Simulation summary

Formula & Space group & Functional & Remark & Net magnetic moment [μB/formula unit] \\
\hline
Cs2Ag2PuTe4 & C2/m & r2SCAN+rVV10 & - & 0.00 \\
Li-Ta-Pd compound LiTaPd$_2$ & I4/mmm & DFT (PBEsol) & - & 0.00 \\
BaCu3O4 & Cmmm & DFT (r2SCAN) & - & 0.00 \\
ZrTe$_2$ (zirconium telluride) & P6$_3$mc & r2SCAN+D4 & - & 0.00 \\
Sr$_2$K$_2$NiO$_2$Se$_2$ & I4/mmm & AM05 & another spin order may be lower & 0.98 \\
NaCa$_4$Ti$_4$TaSi$_5$O$_{25}$ & P1 & r2SCAN+U & - & 0.00 \\
CaAl2TaN4 & P-3m1 & r2SCAN+rVV10 & - & 0.00 \\
Th$_2$Ir$_2$C (thorium iridium carbide) & P$\bar{3}$m1 & DFT (r2SCAN) & - & 0.00 \\
Mg4Zn12Se15S & Cm & r2SCANh & - & 0.00 \\
K$_4$PdAuH$_8$ (potassium palladium gold hydride) & C2/m & r2SCAN+rVV10 & - & 0.00 \\
CsBaAs (cesium barium arsenide) & F$\bar{4}$3m & r2SCAN+rVV10 & - & 0.00 \\
KSi2N3 & C2/c & hybrid DFT (HSE06) & - & 0.00 \\